DFT results

DFT-r2SCAN predicts that CaCuGe2O6 (No. 14) has a highest phonon frequency ω_max of 879 1/cm, a frequency of the uppermost LO branch as q → 0 of 879 1/cm, a mean phonon frequency of 378 1/cm, a Debye temperature Θ_D based on the mean phonon frequency ⟨ω⟩ of 725 K, a largest phonon DOS gap of 70 1/cm and a zero-point vibrational energy of 70.3 meV/atom.

DFT-r2SCAN gives AuIn2 (Fm-3m) a highest phonon frequency ω_max of 148 1/cm, a mean phonon frequency of 95 1/cm, a Debye temperature Θ_D based on the mean phonon frequency ⟨ω⟩ of 182 K, a largest phonon DOS gap of 0 1/cm, a zero-point vibrational energy of 17.6 meV/atom and a specific heat at constant volume at 298 K of 0.172 J/(g K). In experiments on it, the Debye temperature is 187 K (CaF2 type, calorimetric, from 1.4-4.2 K heat capacity, low-temperature calorimetry).

DFT-r2SCAN predicts that SrNi2Si (Pmmn) has a highest phonon frequency ω_max of 397 1/cm, a mean phonon frequency of 195 1/cm, a Debye temperature Θ_D based on the mean phonon frequency ⟨ω⟩ of 374 K, a largest phonon DOS gap of 64 1/cm, a zero-point vibrational energy of 36.3 meV/atom and a specific heat at constant volume at 298 K of 0.392 J/(g K).

DFT-r2SCAN gives Ba3GeO5 (P4/ncc) a highest phonon frequency ω_max of 769 1/cm, a mean phonon frequency of 262 1/cm, a Debye temperature Θ_D based on the mean phonon frequency ⟨ω⟩ of 502 K, a largest phonon DOS gap of 276 1/cm, a zero-point vibrational energy of 48.6 meV/atom and a specific heat at constant volume at 298 K of 0.336 J/(g K).

r2SCAN+rVV10 gives TlGaTe2 (No. 140) a highest phonon frequency ω_max of 227 1/cm, a mean phonon frequency of 96 1/cm, a Debye temperature Θ_D based on the mean phonon frequency ⟨ω⟩ of 185 K, a largest phonon DOS gap of 28 1/cm, a zero-point vibrational energy of 17.9 meV/atom and a specific heat at constant volume at 298 K of 0.184 J/(g K). Experimentally, TlGaTe2 (I4/mcm) has a Debye temperature of 155 K (TlSe type).

DFT-r2SCAN predicts that ZrCoGa (No. 189) has a highest phonon frequency ω_max of 257 1/cm, a mean phonon frequency of 174 1/cm, a Debye temperature Θ_D based on the mean phonon frequency ⟨ω⟩ of 333 K, a largest phonon DOS gap of 0 1/cm, a zero-point vibrational energy of 32.3 meV/atom and a specific heat at constant volume at 298 K of 0.320 J/(g K).

DFT-r2SCAN gives Heusler ScPd2In (No. 225) a highest phonon frequency ω_max of 232 1/cm, a mean phonon frequency of 127 1/cm, a Debye temperature Θ_D based on the mean phonon frequency ⟨ω⟩ of 244 K, a largest phonon DOS gap of 41 1/cm, a zero-point vibrational energy of 23.6 meV/atom and a specific heat at constant volume at 298 K of 0.258 J/(g K).

DFT-r2SCAN gives HfF4 (P42/m) a highest phonon frequency ω_max of 649 1/cm, a frequency of the uppermost LO branch as q → 0 of 648 1/cm, a mean phonon frequency of 303 1/cm, a Debye temperature Θ_D based on the mean phonon frequency ⟨ω⟩ of 582 K, a largest phonon DOS gap of 60 1/cm and a zero-point vibrational energy of 56.4 meV/atom.

r2SCAN+rVV10 gives GaSe2 (No. 1) a highest phonon frequency ω_max of 304 1/cm, a frequency of the uppermost LO branch as q → 0 of 304 1/cm, a mean phonon frequency of 154 1/cm, a Debye temperature Θ_D based on the mean phonon frequency ⟨ω⟩ of 295 K, a largest phonon DOS gap of 30 1/cm and a zero-point vibrational energy of 28.6 meV/atom.

DFT-r2SCAN gives ScWN3 (No. 11) a highest phonon frequency ω_max of 1019 1/cm, a frequency of the uppermost LO branch as q → 0 of 1019 1/cm, a mean phonon frequency of 414 1/cm, a Debye temperature Θ_D based on the mean phonon frequency ⟨ω⟩ of 795 K, a largest phonon DOS gap of 0 1/cm and a zero-point vibrational energy of 77.0 meV/atom.

r2SCAN+rVV10 predicts that 3R-Lu2CCl2 has a highest phonon frequency ω_max of 595 1/cm, a frequency of the uppermost LO branch as q → 0 of 590 1/cm, a mean phonon frequency of 223 1/cm, a Debye temperature Θ_D based on the mean phonon frequency ⟨ω⟩ of 427 K, a largest phonon DOS gap of 77 1/cm and a zero-point vibrational energy of 41.4 meV/atom.

DFT-r2SCAN gives Nb3Al2N (No. 213) a highest phonon frequency ω_max of 610 1/cm, a mean phonon frequency of 283 1/cm, a Debye temperature Θ_D based on the mean phonon frequency ⟨ω⟩ of 542 K, a largest phonon DOS gap of 84 1/cm, a zero-point vibrational energy of 52.6 meV/atom and a specific heat at constant volume at 298 K of 0.364 J/(g K).

r2SCAN+rVV10 predicts that MgCdSe2 (I-42d) has a highest phonon frequency ω_max of 317 1/cm, a frequency of the uppermost LO branch as q → 0 of 317 1/cm, a mean phonon frequency of 159 1/cm, a Debye temperature Θ_D based on the mean phonon frequency ⟨ω⟩ of 304 K, a largest phonon DOS gap of 80 1/cm and a zero-point vibrational energy of 29.5 meV/atom.

r2SCAN+rVV10 predicts that rock-salt MnTe (Fm-3m) has a highest phonon frequency ω_max of 191 1/cm, a frequency of the uppermost LO branch as q → 0 of 191 1/cm, a mean phonon frequency of 105 1/cm, a Debye temperature Θ_D based on the mean phonon frequency ⟨ω⟩ of 202 K, a largest phonon DOS gap of 0 1/cm and a zero-point vibrational energy of 19.6 meV/atom. Experiment gives MnTe (hexagonal, P63/mmc) a Debye temperature of 160 K.

DFT-r2SCAN gives Sr2Ag2SeSF2 (P4mm) a highest phonon frequency ω_max of 372 1/cm and a frequency of the uppermost LO branch as q → 0 of 372 1/cm.

DFT-r2SCAN predicts that Ni2Zn3Ge (No. 227) has a highest phonon frequency ω_max of 305 1/cm, a mean phonon frequency of 158 1/cm, a Debye temperature Θ_D based on the mean phonon frequency ⟨ω⟩ of 302 K, a largest phonon DOS gap of 41 1/cm, a zero-point vibrational energy of 29.3 meV/atom and a specific heat at constant volume at 298 K of 0.366 J/(g K).